Simulation summary

compound & space group & system & functional & remark & result \\
\hline
CO₂ & Pbcn & under biaxial strain of -2.25% in the (100) plane & r2SCAN+D3(BJ) & - & hole eff. mass (directional harmonic avg.) 2.917 mₑ; strain energy per atom 0.956 meV/atom; mean in-plane normal stress in the tension-positive convention -0.508 GPa \\
UN₂ & Fm3̄m & electrons in the conduction band & HSE06 with spin–orbit coupling & - & thermopower at 600 K for a doping level of 1e+18 cm⁻³ -772 μV/K; thermopower at 600 K for a doping level of 1e+19 cm⁻³ -574 μV/K; thermopower at 600 K for a doping level of 1e+20 cm⁻³ -378 μV/K; thermopower at 600 K for a doping level of 1e+21 cm⁻³ -196 μV/K \\
La₂Pt₂Pd₄B & I4/mmm & under biaxial strain of -2% in the (001) plane & DFT-PBEsol & - & N(E) within ~0.2 eV of EF 0.371 states/eV per atom; strain energy per atom 8.757 meV/atom; mean in-plane normal stress in the tension-positive convention -4.539 GPa \\
BaGaAlSe₄ & P4/nbm & - & DFT-HSE06 & - & calculated minimum direct energy gap 3.20 eV \\
Li₂Sc₂STe₃ & C2 & keeping the Li₂In₂STe₃ lattice & r2SCAN+D3(BJ)-ATM & - & calculated band gap 1.88 eV \\
SrIrF₆·2H₂O & P2₁/c & - & DFT-r2SCAN & - & slope of Eg versus pressure 8.7 meV/GPa; calculated volume deformation potential of the band gap aV -0.21 eV; calculated volume deformation potential of the minimum direct band gap -0.21 eV; logarithmic volume derivative of the magnetic moment 0.03; inverse volume compressibility 24.5 GPa \\
CoUSe₃ & Pnma & - & DFT-r2SCAN & - & ΔHf -1.03 eV/atom \\
Li₄ZrS₄ & I4̄2m & - & HSE12s & - & minimum optical phonon frequency ω_min at the Γ point (imaginary modes negative) 120.5 cm^-1 \\
KNa₂CrH₆ & P2₁/c & - & DFT-r2SCAN & - & density-of-states mass of conduction electrons 0.50 mₑ; effective DOS Nc (T = 300 K) 8.9e+18 cm^-3; energy offset of the next same-spin conduction band 0.52 eV; opposite-spin CB edge relative to the overall CB minimum 0.78 eV; hole density-of-states effective mass 33 mₑ; valence-band effective DOS at 300 K 4.7e+21 cm^-3 \\
CrN & P6̄m2 & - & DFT-r2SCAN & - & Cr–N nearest-neighbor distance 2.05 angstrom \\
Co(H2PO4)2·2H2O & P21/c & - & DFT-HSE06 & - & largest magnitude of the magnetisation integrated over one Co-centred atomic sphere 2.67 Bohr magnetons \\
Ba₂La₄As₃N₂ & I4/mmm & - & r2SCAN+rVV10 & metallic, and in good metals electrons carry most of the heat & ratio of bulk to shear moduli (K/G) 2.07; vl 4.12 km s⁻¹; speed of sound (transverse waves) 2.23 km s⁻¹; Debye velocity 2.49 km s⁻¹; Debye temp. 244 K; minimum phonon thermal conductivity 0.52 W/mK \\